{"formula": "zinc-blende aluminum phosphide", "sg": "F-43m, no. 216", "case": "for T = 600 K", "xc": "r2SCAN", "frequency below which heat is carried (50%) [cm-1]": 114, "frequency below which heat is carried (90%) [cm-1]": 212}
{"formula": "monoclinic NaTlRuCl6", "sg": "C2, no. 5", "xc": "r²SCAN+rVV10", "field gradient Vzz (Na) [×10²¹ V/m²]": -0.61, "field gradient's asymmetry (Na)": 0.79, "quadrupole coupling size (Na) [MHz]": 1.54, "highest NQR line (Na) [MHz]": 0.848, "field gradient Vzz (Ru) [×10²¹ V/m²]": 19.5, "field gradient's asymmetry (Ru)": 0.36}